DFT results

Task: estimate the r²SCAN+D3(BJ)-ATM result for S2Sn [P42/nmc, tetragonal].
Answer: volume of the unit cell (Z = 2) 156.4 Å³ and volume per atom 26.07 Å³

Q: What does r²SCAN+U give for CoO6Sr2Tc [P-1, triclinic]?
A: The unit-cell volume (10 atoms) is 122.0 Å³.

Q: What does PET-OMAD-S (machine-learned potential) give for AlGeSr [P-6m2, hexagonal]?
A: The unit-cell volume (3 atoms) is 73.97 Å³.

Task: estimate the r2SCAN result for AlIr2O6 [P321, trigonal].
Answer: unit cell volume 266.5 Å³, number of formula units Z 3 and volume per atom 9.870 Å³

Task: estimate the PBEsol result for La2N4W [Fddd, orthorhombic].
Answer: conventional cell volume (56 atoms) 930.2 Å³ and volume per atom 16.61 Å³

Q: What does PBE+U give for MnNaO3Tl [Fddd, orthorhombic]?
A: The unit-cell volume (96 atoms) is 1242 Å³.

Task: estimate the r²SCAN+SOC result for Al3InSb5Tl [Imm2, orthorhombic].
Answer: unit cell volume (20 atoms) 637.7 Å³

Task: estimate the r2SCAN result for FeRh4 [R-3m, rhombohedral] (remark: doubtful).
Answer: cell volume (hexagonal axes, Z = 3) 203.1 Å³

Q: What does mBEEF give for Ca2LiIn3Al4 [P-4m2]?
A: The volume of the conventional unit cell is 231.6 Å³ and the number of formula units Z is 1.

Q: What does PET-MAD-S 1.6 (machine-learned potential) give for hcp Os?
A: The unit cell volume (2 atoms) is 28.11 Å³.

Q: What does PET-MAD-S 1.6+D3(BJ) (machine-learned potential) give for GaAl5Sb3As3 [Pm]?
A: The volume of the conventional unit cell is 307.7 Å³, the number of atoms in the cell is 12 and the volume per atom is 25.64 Å³.

Q: What does HSE03+SOC give for BaMg2Au2 [I4/mmm]?
A: The cell volume is 254.0 Å³, the number of formula units Z is 2 and the volume per atom is 25.40 Å³.